{"formula": "Ag4Au5Pd", "sg": "P2/m", "xc": "PET-OMat-S (machine-learned potential)", "unit cell volume (10 atoms) [Å³]": 175.2, "volume per atom [Å³]": 17.52}
{"formula": "Cd₃PbS₂Te₂", "sg": "R3m, no. 160", "xc": "WC", "unit cell volume (hexagonal axes) [Å³]": 753.0, "number of formula units Z": 3}
{"formula": "K4NiO4", "sg": "I-4", "xc": "DFT (r2SCAN)", "volume of the conventional unit cell [Å³]": 352.6, "number of formula units Z": 2}
{"formula": "Ta", "sg": "Im-3m", "xc": "hybrid DFT (HSE06)", "cell volume V [Å³]": 36.23, "number of atoms in the cell": 2, "volume per atom [Å³]": 18.12}
{"formula": "In3AlSb2As2", "sg": "Pmm2", "xc": "DFT-PBEsol", "volume of the unit cell (8 atoms) [Å³]": 238.8, "volume per atom [Å³]": 29.85}
{"formula": "WMo₃N₄", "sg": "P3̄m1, no. 164", "xc": "PET-MAD-S 1.6 (machine-learned potential)", "volume of the conventional unit cell [Å³]": 79.92, "number of formula units Z": 1}
{"formula": "Na₅CuN₂", "sg": "I4/mmm, no. 139", "xc": "MACE-MPA-0 (machine-learned potential)", "unit cell volume [Å³]": 376.8, "number of atoms in the cell": 16, "volume per atom [Å³]": 23.55}
{"formula": "SiGe₂", "sg": "Cm, no. 8", "xc": "PET-OMat-S (machine-learned potential)", "cell volume (Z = 4) [Å³]": 270.5}
{"formula": "Ag2ScPd2", "sg": "C2/m", "xc": "r²SCAN-L", "conventional cell volume (Z = 2) [Å³]": 170.8, "volume per atom [Å³]": 17.08}
{"formula": "MgScAgNi", "sg": "F4̄3m, no. 216", "xc": "hybrid DFT (HSE06)", "unit cell volume (Z = 4) [Å³]": 272.9}
{"formula": "Sr₂HfZrS₂O₄", "sg": "I4/m, no. 87", "xc": "MACE-MPA-0 (machine-learned potential)", "unit cell volume (20 atoms) [Å³]": 341.6}
{"formula": "RhPd5", "sg": "P4/mmm", "xc": "DFT (r2SCAN)", "unit cell volume (6 atoms) [Å³]": 88.34}
{"formula": "zinc-blende BeSe", "sg": "F-43m", "xc": "r²SCAN+D3", "volume of the conventional unit cell (8 atoms) [Å³]": 135.2}
{"formula": "Ba₂SrAu", "sg": "R3m, no. 160", "xc": "DFT (r2SCAN)", "unit-cell volume (hexagonal axes) [Å³]": 617.9, "number of atoms in the cell": 12}
{"formula": "CsRbMg₂P₂", "sg": "P4mm, no. 99", "xc": "vdW-DF-cx", "conventional cell volume (6 atoms) [Å³]": 166.3}
{"formula": "K3LiPb3O8", "sg": "R-3m", "xc": "DFT (r2SCAN)", "cell volume V (hexagonal axes) [Å³]": 704.2, "number of formula units Z": 3}
{"formula": "LaSnSb", "sg": "Cmcm, no. 63", "xc": "r²SCAN+rVV10", "cell volume [Å³]": 348.6, "number of formula units Z": 4}
{"formula": "Hf₄NiGa", "sg": "P4/mcc, no. 124", "xc": "DFT (r2SCAN)", "unit cell volume (12 atoms) [Å³]": 224.6}
{"formula": "18R-zinc sulfide", "sg": "R3m, no. 160", "xc": "DFT-PBEsol", "unit cell volume (hexagonal axes, Z = 18) [Å³]": 692.6, "volume per atom [Å³]": 19.24}
{"formula": "SnS2", "sg": "R-3m", "xc": "rev-vdW-DF2", "volume of the conventional unit cell (hexagonal axes) [Å³]": 416.8, "number of formula units Z": 6, "volume per atom [Å³]": 23.16}
{"formula": "Ta₂W", "sg": "Fmmm, no. 69", "xc": "DFT-PBEsol", "unit cell volume (12 atoms) [Å³]": 202.6}
{"formula": "PbSO₃ (lead sulfite)", "sg": "P2₁/m, no. 11", "xc": "MACE-MPA-0 (machine-learned potential)", "cell volume (10 atoms) [Å³]": 157.5, "volume per atom [Å³]": 15.75}
{"formula": "YIn₂GaN₄", "sg": "Pmm2, no. 25", "xc": "hybrid DFT (HSE06)", "cell volume [Å³]": 119.4, "number of formula units Z": 1}
{"formula": "Ni₄Si₃", "sg": "I4̄3d, no. 220", "xc": "DFT (r2SCAN)", "volume of the conventional unit cell [Å³]": 329.0, "number of formula units Z": 4}
{"formula": "Pb₄V₂O₄(Se₂O₅)(SeO₃)₄", "sg": "Fdd2, no. 43", "xc": "AM05", "cell volume V (264 atoms) [Å³]": 4235}
{"formula": "K₂SnNb₃O₉", "sg": "Pmm2, no. 25", "xc": "DFT (r2SCAN)", "unit-cell volume (Z = 1) [Å³]": 196.6}
{"formula": "Ni2VGa", "sg": "Fm-3m", "xc": "AM05", "cell volume V (16 atoms) [Å³]": 187.2}
{"formula": "CdHgZnS3", "sg": "P3m1", "xc": "MACE-MPA-0 (machine-learned potential)", "cell volume V [Å³]": 146.9, "number of formula units Z": 1, "volume per atom [Å³]": 24.48}
{"formula": "K₆H₄ClF", "sg": "C2/m, no. 12", "xc": "HISS", "unit cell volume [Å³]": 564.3, "number of atoms in the cell": 24}
{"formula": "Gd₂Ti₅Te₁₂", "sg": "P3̄, no. 147", "xc": "r²SCAN+rVV10", "unit cell volume [Å³]": 555.2, "number of atoms in the cell": 19}
{"formula": "Sc2Mg3Ni2", "sg": "Cmmm", "xc": "DFT (r2SCAN)", "conventional cell volume (Z = 2) [Å³]": 267.5}
{"formula": "Li₃Cr₂(PO₄)₂F₂", "sg": "P1̄, no. 2", "xc": "r²SCAN+U", "cell volume V (Z = 1) [Å³]": 180.2}